Calculated properties

Crystal  Space group  Theory  Remark  Result
Zn2Cd3S3Te2  R3m  DFT (r2SCAN)  -  cell volume V (hexagonal axes) 798.9 Å³; number of formula units Z 3
Pd2Th2Y  R-3  DFT (r2SCAN)  -  unit-cell volume (hexagonal axes, Z = 9) 1163 Å³
NbO5Ta  Pm  MACE-MPA-0 (machine-learned potential)  doubtful  unit-cell volume 100.3 Å³; number of atoms in the cell 7
RhPt3  Pm-3m  DFT (LDA)  -  unit cell volume (4 atoms) 57.76 Å³
Li2CdGeSe2Te2  Fmm2  DFT (LDA)  -  unit-cell volume 828.0 Å³; number of atoms in the cell 32
Cu2IrSr  R-3m  DFT (r2SCAN)  -  volume of the conventional unit cell (hexagonal axes, Z = 3) 239.8 Å³
Al3Ca2Ge4Sn  Cm  PET-MAD-S 1.6 (machine-learned potential)  -  volume of the conventional unit cell 454.9 Å³; number of atoms in the cell 20; volume per atom 22.75 Å³
Hf4Ir7Co  C2/m  PET-OMat-S (machine-learned potential)  -  volume of the conventional unit cell 394.8 Å³; number of formula units Z 2; volume per atom 16.45 Å³
Cd2Hg2Se5Zn  R3m  PET-OMat-S (machine-learned potential)  -  unit-cell volume (hexagonal axes) 869.5 Å³; number of formula units Z 3
Ir2Si3  P-3m1  DFT (r2SCAN)  -  unit cell volume (5 atoms) 72.50 Å³
CN3Ti4  I4/mmm  hybrid DFT (HSE06)  -  unit cell volume 151.6 Å³; number of formula units Z 2
Ge2O6SnZr  R3m  revTPSS  -  unit cell volume (hexagonal axes) 420.6 Å³; number of formula units Z 3